First-principles data

When AlGaSnBi2 (I-4m2) is calculated with PET-OMat-S (machine-learned potential), the cell volume V is 266.7 Å³ and the number of formula units Z is 2.